Simulation summary

Task: estimate the PBE result for Cs3RbPdI2 (No. 166).
Answer: magnetic moment 0.00 μ_B/atom

Q: What does r²SCAN give for Ca7Mg5Te4O24 (No. 3)?
A: The magnetic moment is 0.00 μ_B/atom.

Q: What does r²SCAN give for BaCa2TiO5 (Immm)?
A: The magnetic moment is 0.00 μ_B/atom.

Task: estimate the r²SCAN result for Li17Sr6Rh6 (No. 225).
Answer: magnetic moment 0.00 μ_B/atom

Task: estimate the r²SCAN result for ordered Na0.5Li1.5O (No. 115).
Answer: magnetic moment 0.00 μ_B/atom

Task: estimate the PBE result for LiMnPdSn (No. 216).
Answer: magnetic moment 1.00 μ_B/atom

Q: What does r²SCAN give for NaEuBO3 (No. 15) (remark: the magnetic order is undecided)?
A: The magnetic moment is 1.17 μ_B/atom.

Task: estimate the optB86b-vdW result for YAgTe2 (No. 156).
Answer: magnetic moment 0.00 μ_B/atom

Task: estimate the r²SCAN+rVV10 result for Na4LiTe3 (No. 140).
Answer: magnetic moment 0.00 μ_B/atom

Q: What does r²SCAN give for Ca2Mg2Cu15 (No. 166)?
A: The magnetic moment is 0.00 μ_B/atom.

Task: estimate the r²SCAN+rVV10 result for Hf2Br3Cl3 (Pmmn).
Answer: magnetic moment 0.00 μ_B/atom

Q: What does r²SCAN give for LiVO2F2 (P21/m)?
A: The magnetic moment is 0.00 μ_B/atom.

Q: What does HSE06+D3 give for ordered BiInTe0.5Se2.5 (No. 160)?
A: The magnetic moment is 0.00 μ_B/atom.

Q: What does r²SCAN give for Sr4NiCo2O9 (No. 8)?
A: The magnetic moment is 0.00 μ_B/atom.

Task: estimate the r²SCAN result for CsCuZrTe3 (No. 63).
Answer: magnetic moment 0.00 μ_B/atom

Q: What does LDA give for pavonite (AgBi3S5)?
A: The magnetic moment is 0.00 μ_B/atom.